Computed values

compound, symmetry, method, result
Lu3O, P63/mcm, DFT-r2SCAN, cell volume V 171.8 Å³; number of formula units Z 2; volume per atom 21.48 Å³
Zn2Mg2SiGeO8, Imm2, SevenNet-l3i5 (machine-learned potential), cell volume V 287.0 Å³; number of atoms in the cell 28